Calculated properties

Cu3InO3 [P2/c] | PET-MAD, harmonic, at constant volume, on a structure that the potential relaxed and DFT didn't | harmonic heat capacity at 298 K by a learned potential: 143.5 J/(mol K)
Sr3Al5P [No. 59] | PET-MAD, harmonic, at constant volume, on a structure that the potential relaxed and DFT didn't | harmonic heat capacity at 298 K by a learned potential: 207.9 J/(mol K)
SnIrTeSe6 [No. 163] | PET-MAD, harmonic, at constant volume, on a structure that the potential relaxed and DFT didn't | harmonic heat capacity at 298 K by a learned potential: 216.0 J/(mol K)
ZrTi2Ni3As [Pmm2] | PET-OMat, harmonic, at constant volume, on a structure that the potential relaxed and DFT didn't | harmonic heat capacity at 298 K by a learned potential: 162.4 J/(mol K)
TeS2O8 [No. 5] | a learned potential, harmonic, at constant volume, without any electrons' part, on a structure that the potential relaxed and DFT didn't | harmonic heat capacity at 298 K by a learned potential: 176 J/(mol K)
Sr2CuO2Cl [R-3m] | a learned potential, harmonic, at constant volume, without any electrons' part, on a structure that the potential relaxed and DFT didn't | harmonic heat capacity at 298 K by a learned potential: 130.8 J/(mol K)
PdZr7O16 [No. 1] | a learned potential, harmonic, at constant volume, without any electrons' part, on a structure that the potential relaxed and DFT didn't | harmonic heat capacity at 298 K by a learned potential: 442 J/(mol K)
CaLaNiNbO6 [No. 2] | a learned potential, harmonic, at constant volume, without any electrons' part, on a structure that the potential relaxed and DFT didn't | harmonic heat capacity at 298 K by a learned potential: 197 J/(mol K)
V2AuGe [I4/mmm] | PET-OMat, harmonic, at constant volume, on a structure that the potential relaxed and DFT didn't | harmonic heat capacity at 298 K by a learned potential: 94.0 J/(mol K)
ZnHfO3 [No. 7] | PET-MAD, harmonic, at constant volume, on a structure that the potential relaxed and DFT didn't | harmonic heat capacity at 298 K by a learned potential: 96.0 J/(mol K)
CoSnGe [No. 129] | PET-MAD, harmonic, at constant volume, on a structure that the potential relaxed and DFT didn't | harmonic heat capacity at 298 K by a learned potential: 71.1 J/(mol K)
LiCr(TeO3)2 [No. 143] | a learned potential, harmonic, at constant volume, on a structure that the potential relaxed and DFT didn't | harmonic heat capacity at 298 K by a learned potential: 188 J/(mol K)